Computed values

PdAu (R-3m, #166) by PBE => unit-cell volume (hexagonal axes, Z = 3) 99.58 Å³
HfB2O5 (P3_121, #152) by r2SCAN => unit-cell volume 200.2 Å³, number of atoms in the cell 24
BaSrPt (F-43m, #216) by r2SCAN => unit cell volume (Z = 4) 428.4 Å³
Nb6AlIn (Pm-3, #200) by r2SCAN => conventional cell volume 144.1 Å³, number of formula units Z 1
CdZn3S2Se2 (Cmm2, #35) by SevenNet-0+D3(BJ) (machine-learned potential) => unit cell volume (16 atoms) 358.9 Å³, volume per atom 22.43 Å³
Ta2Nb5 (I4/mmm, #139) by HSE06 => unit cell volume 250.6 Å³, number of atoms in the cell 14
CuB4S5 (C2/m, #12) by r2SCAN => cell volume (40 atoms) 596.0 Å³, volume per atom 14.90 Å³
RbSn2Cl5 (I4/mcm, #140) by r2SCAN+rVV10 => unit cell volume (32 atoms) 897.3 Å³
Sc3Rh2Zn (P4/mmm) by r2SCAN => volume of the unit cell 103.2 Å³, number of formula units Z 1
MgCdSe2 (P-4m2) by r2SCANh => unit cell volume (4 atoms) 109.8 Å³
VSiN3 (P-3m1, #164) by r2SCAN => volume of the conventional unit cell (Z = 2) 108.6 Å³
Rb3KRu2O8 (P-3m1, #164) by r2SCAN => unit cell volume 273.3 Å³, number of formula units Z 1
Sc2RuNi (Fm-3m, #225) by MS2 => unit cell volume (Z = 4) 254.4 Å³, volume per atom 15.90 Å³
ordered Zn0.5Cd0.5S (P-4m2, #115) by r2SCAN+D3(BJ) => unit cell volume 87.49 Å³, number of atoms in the cell 4
HfZrTi2O8 (P2, #3) by PBE => unit cell volume 156.6 Å³, number of formula units Z 1
CoCrTe6 (R-3) by r2SCAN => unit cell volume (hexagonal axes) 610.6 Å³, number of atoms in the cell 24, volume per atom 25.44 Å³